Computed values

Calculations on Sr2Pt2Ga [C2/m] with BEEF-vdW yield a unit cell volume (Z = 2) of 246.9 Å³ and a volume per atom of 24.69 Å³. With r²SCAN+D3(BJ)-ATM, we obtain for NaLi2VS2Se2 [Cmm2] a unit cell volume (16 atoms) of 487.5 Å³. With r²SCAN, we obtain for NpRhIr2B2 [Cmmm] a unit cell volume of 161.3 Å³, a number of formula units Z of 2 and a volume per atom of 13.44 Å³. Calculations on Y3PtAgAuIn3 [P-6] with r²SCAN yield a unit cell volume (Z = 1) of 202.0 Å³. Calculations on BeO [F-43m] with SCAN yield a unit cell volume of 54.51 Å³ and a number of formula units Z of 4. Calculations on Sc6PtSeS [P-6] with HSEsol yield a unit cell volume (9 atoms) of 171.7 Å³. With r²SCAN, we obtain for P4O10 [I-43m] a unit cell volume (28 atoms) of 482.7 Å³. Calculations on Pb6STeSe4 [Cm] with HSE yield a unit cell volume (Z = 2) of 712.5 Å³ and a volume per atom of 29.69 Å³. With r²SCAN, we obtain for Rb2TiO3 (rubidium metatitanate) [Cmcm] a unit cell volume (Z = 4) of 502.8 Å³ and a volume per atom of 20.95 Å³. With GFN1-xTB (tight binding), we obtain for In4PAs2Sb [Pmm2] a unit cell volume of 232.3 Å³ and a number of formula units Z of 1. With r²SCAN, we obtain for In5As3S3 [Pmm2] a unit cell volume (11 atoms) of 314.9 Å³. With AM05, we obtain for Cu3Au-type NbIr3 a unit cell volume of 58.44 Å³ and a number of formula units Z of 1. Calculations on Heusler MgNi2In with GGA-PBEsol yield a unit cell volume (16 atoms) of 226.6 Å³. With PET-MAD-S 1.6 (machine-learned potential), we obtain for CsKCl2 [Cmcm] a unit cell volume of 573.9 Å³ and a number of formula units Z of 4. Calculations on Hf3Ti2Si3 [P6_3/mcm] with PET-OMAD-S (machine-learned potential) yield a unit cell volume of 266.6 Å³, a number of atoms in the cell of 16 and a volume per atom of 16.66 Å³. Calculations on FeB-type hafnium monosilicide with SevenNet-0 (machine-learned potential) yield a unit cell volume of 137.6 Å³, a number of atoms in the cell of 8 and a volume per atom of 17.21 Å³. Calculations on CaCd2As2 [P-3m1] with PBE+D3(BJ) yield a unit cell volume (Z = 1) of 118.3 Å³. With GGA-PBE, we obtain for Sr2BiNbO6 [P4/mmm] a unit cell volume of 158.3 Å³ and a number of atoms in the cell of 10. With r²SCAN, we obtain for Ru3Nb3CN5 [P4mm] a unit cell volume of 126.6 Å³ and a number of formula units Z of 1. Calculations on SrCu [C2/m] with PET-MAD-S 1.6 (machine-learned potential) yield a unit cell volume of 250.4 Å³, a number of atoms in the cell of 8 and a volume per atom of 31.30 Å³. Calculations on Sc6Al2C [Fm-3m] with r²SCAN yield a unit cell volume (Z = 4) of 718.2 Å³. Calculations on NiO [Fm-3m] with r²SCAN+U yield a unit cell volume (8 atoms) of 73.20 Å³. With HSE, we obtain for Pd5SiP [P4/mmm] a unit cell volume (Z = 1) of 100.9 Å³. With r²SCAN, we obtain for Pb2CdSnTe4 [R3m] a unit cell volume (hexagonal axes) of 778.8 Å³ and a number of atoms in the cell of 24.